CaLa$_5$ (space group P4/mmm) by MACE-MPA-0 (machine-learned potential) -> unit cell volume (Z = 1) 226.2 Å³
CsCuF$_5$ (space group Immm) by DFT (r2SCAN) -> cell volume V 226.8 Å³, number of atoms in the cell 14, volume per atom 16.20 Å³